{"formula": "cubic RhCuCs2F6", "sg": "Fm-3m", "xc": "LAK", "remark": "doubtful", "directionally averaged hole effective mass (harmonic mean) [m_e]": 1.205}
{"formula": "tetragonal SnCs2Cl3Br", "sg": "I4mm", "xc": "mBEEF", "directionally averaged hole effective mass (harmonic mean) [m_e]": 0.252}
{"formula": "cubic ordered RbZn0.5Hg0.5F3", "sg": "Fm-3m", "xc": "r²SCAN", "remark": "doubtful", "directionally averaged hole effective mass (harmonic mean) [m_e]": 0.965}
{"formula": "tetragonal SrCsSb", "sg": "P4/nmm", "xc": "HSE06", "directionally averaged hole effective mass (harmonic mean) [m_e]": 1.038}
{"formula": "KRhSe2", "sg": "R-3m", "case": "+2% uniaxial strain along [0001], other dimensions held", "xc": "r²SCAN", "directionally averaged hole effective mass (harmonic mean) [m_e]": 1.285, "E(ε) − E(0) [meV atom⁻¹]": 1.837, "uniaxial stress σ (positive in tension) [GPa]": 1.409}
{"formula": "3R-Lu2CCl2", "case": "-2% uniaxial deformation along [1-100]", "xc": "r2SCAN+D3(BJ)", "remark": "doubtful", "directionally averaged hole effective mass (harmonic mean) [m_e]": 1.005}
{"formula": "tetragonal Hf4O4TeS3", "sg": "I4mm", "xc": "r²SCAN", "directionally averaged hole effective mass (harmonic mean) [m_e]": 0.493, "median optical transition energy E_med [eV]": 5.876}
{"formula": "monoclinic mercury(II) metavanadate", "sg": "C2/m", "xc": "r²SCAN", "directionally averaged hole effective mass (harmonic mean) [m_e]": 2.247}
{"formula": "C7H10O5", "sg": "P21", "xc": "GLLB-SC", "remark": "doubtful", "directionally averaged hole effective mass (harmonic mean) [m_e]": 6.992}
{"formula": "Pb4H6Cl10Si4", "sg": "P-1", "case": "-3.6% uniaxial strain along [100], other dimensions held", "xc": "GLLB-SC", "remark": "doubtful", "directionally averaged hole effective mass (harmonic mean) [m_e]": 6.027}
{"formula": "orthorhombic AuRb2As", "sg": "Cmcm", "xc": "r2SCAN+rVV10", "directionally averaged hole effective mass (harmonic mean) [m_e]": 1.445}
{"formula": "rhombohedral ScNaSeTe", "sg": "R3m", "xc": "mBEEF", "directionally averaged hole effective mass (harmonic mean) [m_e]": 0.390}
{"formula": "monoclinic AlScLu2O6", "sg": "C2/m", "case": "+3% uniaxial deformation along [010]", "xc": "r²SCAN", "directionally averaged hole effective mass (harmonic mean) [m_e]": 1.418, "E(ε) − E(0) [meV atom⁻¹]": 8.165, "uniaxial stress σ (positive in tension) [GPa]": 7.807}
{"formula": "orthorhombic HgPbSTe", "sg": "Pmm2", "xc": "r2SCAN+SOC", "directionally averaged hole effective mass (harmonic mean) [m_e]": 0.729}
{"formula": "monoclinic Tl2AgKO2", "sg": "Cm", "xc": "PBEsol", "directionally averaged hole effective mass (harmonic mean) [m_e]": 1.022}
{"formula": "monoclinic Nb2Mg3Se8", "sg": "C2/m", "xc": "r²SCAN", "remark": "doubtful", "directionally averaged hole effective mass (harmonic mean) [m_e]": 0.973}